Computed values

We ran DFT (PBEsol) on orthorhombic zinc tin nitride [No. 33] and found that its magnetic moment is 0.00 μB/formula unit. When Mn2GeSe4 [No. 121] is calculated with DFT-LDA (remark: not the ground state), the magnetic moment is 9.84 μB/formula unit. When K2LiSb3O9 [No. 147] is calculated with r2SCAN meta-GGA, the magnetic moment is 0.00 μB/formula unit. When Os2PtB [No. 164] is calculated with r2SCAN meta-GGA, the magnetic moment is 0.00 μB/formula unit.